First-principles data

1. 4H-silicon carbide (P6_3mc), pair made of vanadium replacing silicon and a carbon self-interstitial: hybrid DFT (HSE06) transition level above valence band (+3/+2) 0.33 eV, transition level below conduction band (+3/+2) 2.81 eV, transition level above valence band (+2/+1) 0.84 eV, transition level below conduction band (+2/+1) 2.30 eV, transition level above valence band (+1/0) 1.24 eV, transition level below conduction band (+1/0) 1.90 eV
2. dibismuth trimolybdenum dodecaoxide (P2_1/c), nitrogen replacing oxygen (N_O), Wyckoff 4e, x = 0.38, y = 0.21, z = 0.43: r2SCAN with HSE06 band edges (remark: further charges may be stable) transition level above valence band (+3/-1) 1.34 eV, transition level below conduction band (+3/-1) 2.34 eV
3. beta-silicon nitride, hafnium–magnesium complex (Hf_Si–Mg_Si): hybrid DFT (HSE06) transition level above valence band (0/-1) 0.81 eV, transition level below conduction band (0/-1) 4.96 eV, transition level above valence band (-1/-2) 1.55 eV, transition level below conduction band (-1/-2) 4.22 eV
4. alpha-antimony(III) telluride, vacancy on the tellurium sublattice (V_Te), multiplicity 6, Wyckoff letter c, fractional position 0, 0, 0.21: r2SCAN+rVV10 with HSE06 band edges (remark: further charges may be stable) transition level above valence band (+2/0) 0.10 eV, transition level below conduction band (+2/0) 0.33 eV